formula; space group; functional; result
W-Re compound WRe; Pm-3m, #221; optB88-vdW; "density of states within about 0.2 eV of the Fermi energy 0.892 states/eV per atom; directionally averaged bare plasma frequency 8.774 eV; orientation-averaged ρλ product 4.761 10⁻¹⁶ Ω m²"
B20 PtAl; P2_13, #198; LDA; density of states within about 0.2 eV of the Fermi energy 0.214 states/eV per atom